First-principles data

Task: estimate the GGA-PBEsol result for ScMg2TaS6 in #225.
Answer: cell volume V 887.1 Å³ and number of atoms in the cell 40

Task: estimate the PET-OMat-S (machine-learned potential) result for Na3NbSe4 in #217.
Answer: cell volume V 426.7 Å³ and number of formula units Z 2

Task: estimate the GGA-PBEsol result for WIr2Ga in #123.
Answer: cell volume V (Z = 1) 57.07 Å³ and volume per atom 14.27 Å³

Task: estimate the GGA-PBEsol result for MnFePtNi in #47.
Answer: cell volume V 49.29 Å³ and number of formula units Z 1

Task: estimate the GGA-PBEsol result for RbLiZnF6 in #149.
Answer: cell volume V 139.2 Å³ and number of atoms in the cell 9

Task: estimate the GGA-PBEsol result for Ca4Zn3Cu3Al2 in Pm.
Answer: cell volume V 221.4 Å³, number of atoms in the cell 12 and volume per atom 18.45 Å³

Task: estimate the GGA-PBEsol result for ordered WGe0.5Si0.5 in #187.
Answer: cell volume V (4 atoms) 60.52 Å³ and volume per atom 15.13 Å³

Task: estimate the HSE result for PdSn2 in #142.
Answer: cell volume V (Z = 16) 1041 Å³

Q: What does PET-OMat-S (machine-learned potential) give for PbSc2SnO6 in P4/mmm?
A: The cell volume V (Z = 1) is 137.9 Å³.

Q: What does r²SCAN give for Na2LiMgH5 in #36?
A: The cell volume V is 420.5 Å³ and the number of atoms in the cell is 36.

Task: estimate the r²SCAN+rVV10 result for BaB2O4 in #14.
Answer: cell volume V (Z = 4) 327.0 Å³

Q: What does r²SCAN give for V9Ti2Re in #65?
A: The cell volume V is 333.8 Å³, the number of formula units Z is 2 and the volume per atom is 13.91 Å³.

Q: What does PET-OMAD-S (machine-learned potential) give for IrAsTe in #198?
A: The cell volume V (12 atoms) is 236.3 Å³ and the volume per atom is 19.69 Å³.

Task: estimate the r²SCAN result for NaNbB3H in #63.
Answer: cell volume V (Z = 4) 270.7 Å³

Task: estimate the RPBE result for cubic Cs3AlF6.
Answer: cell volume V (40 atoms) 887.9 Å³ and volume per atom 22.20 Å³

Task: estimate the GGA-PBEsol result for TlYbBr3 in #221 (remark: doubtful: two programs disagree under PBEsol).
Answer: cell volume V 167.6 Å³, number of formula units Z 1 and volume per atom 33.51 Å³

Task: estimate the DFT-LDA result for LiInNCl in #160.
Answer: cell volume V (hexagonal axes, 12 atoms) 177.5 Å³ and volume per atom 14.80 Å³

Task: estimate the r²SCAN result for Yb6Nb13C18 in #148.
Answer: cell volume V (hexagonal axes, 111 atoms) 1363 Å³

Task: estimate the GGA-PBE result for LuRhH3 in #221.
Answer: cell volume V (Z = 1) 47.50 Å³

Q: What does SevenNet-0 (machine-learned potential) give for Cd2Sb2O7 in #12?
A: The cell volume V is 360.1 Å³ and the number of atoms in the cell is 22.

Task: estimate the r²SCAN result for LaAlSi in #109.
Answer: cell volume V 275.8 Å³ and number of formula units Z 4

Q: What does SevenNet-l3i5 (machine-learned potential) give for YbIr2 in Fd-3m?
A: The cell volume V is 428.3 Å³, the number of atoms in the cell is 24 and the volume per atom is 17.85 Å³.

Task: estimate the r²SCAN result for Rb3NaCa2F9 in P-3m1.
Answer: cell volume V (15 atoms) 262.5 Å³

Task: estimate the PBEsol+U result for Fr2MoCuI6 in Fm-3m (remark: not the ground state).
Answer: cell volume V (40 atoms) 1437 Å³ and volume per atom 35.93 Å³